First-principles data

compound; space group; theory; result
Ti1 Zn1 Zr4; P4/mmm; GGA-PBEsol; "conventional cell volume 118.9 Å³; number of atoms in the cell 6; volume per atom 19.82 Å³"
TaTiPtAl3; P63mc; GGA-PBEsol; conventional cell volume (12 atoms) 183.3 Å³
ZrHf2CN2; Imm2; GGA-PBEsol; "conventional cell volume 142.1 Å³; number of atoms in the cell 12"
Al1 Fe2 Ni1 Te2; P6_3/mmc; r²SCAN; "conventional cell volume 243.6 Å³; number of atoms in the cell 12; volume per atom 20.30 Å³"
Li2 Pb1 Pd1; F-43m; r²SCAN; conventional cell volume (Z = 4) 271.0 Å³
Hf1 Nb1 Pt2 S8; C2/m; r²SCAN+rVV10; conventional cell volume (24 atoms) 478.7 Å³
C15 YIr2; -; BEEF-vdW; "conventional cell volume 439.2 Å³; number of formula units Z 8"
GeSb2SeTe3; Pm; rev-vdW-DF2; conventional cell volume (14 atoms) 418.9 Å³
Bi2 Hf1 Mg1 O6; R3; SevenNet-0 (machine-learned potential); conventional cell volume (hexagonal axes, Z = 3) 413.2 Å³
Ca2Rh3Pd; R-3m; r²SCAN+rVV10; "conventional cell volume (hexagonal axes) 317.1 Å³; number of atoms in the cell 18"
spinel nickel germanate; -; MS-B86bl; "conventional cell volume 568.1 Å³; number of atoms in the cell 56; volume per atom 10.15 Å³"
Pd7Co; Fm-3m; LDA; "conventional cell volume 441.8 Å³; number of formula units Z 4; volume per atom 13.81 Å³"
Ge1 Hf1 O8 Si1 Zr1; I-4; GGA-PBE; "conventional cell volume 248.8 Å³; number of formula units Z 2"
zinc orthostannate; Imma; N12; "conventional cell volume 648.3 Å³; number of formula units Z 8"
Co2 Pd1 Ru1 Si8; Pmmm; MACE-MPA-0 (machine-learned potential); conventional cell volume (Z = 1) 170.0 Å³
eta-Fe5Si3; -; r²SCAN; conventional cell volume (16 atoms) 182.7 Å³
Rh1 Sc1 Ti1; P4/nmm; r²SCAN; "conventional cell volume 102.7 Å³; number of formula units Z 2"
calcium chloride; Fm-3m; GGA-PBEsol; "conventional cell volume (Z = 4) 290.0 Å³; volume per atom 24.17 Å³"
gallium phosphide; -; GFN1-xTB (tight binding); "conventional cell volume (8 atoms) 180.2 Å³; volume per atom 22.53 Å³"
Mo1 S1 Se3 W1; Pmn2_1; PBE+D3(BJ); "conventional cell volume 229.9 Å³; number of formula units Z 2"
CsCl-type cobalt aluminide; -; PBE0; "conventional cell volume 23.72 Å³; number of formula units Z 1"
SrIn3; I4/mcm; r²SCAN+rVV10; "conventional cell volume 442.6 Å³; number of atoms in the cell 16; volume per atom 27.66 Å³"
Ag1 Cd2 Se4 Tl1; I-42m; GGA-PBEsol; conventional cell volume (16 atoms) 452.3 Å³
CaHf3O7; Cmcm; HSE; "conventional cell volume 545.2 Å³; number of formula units Z 4; volume per atom 12.39 Å³"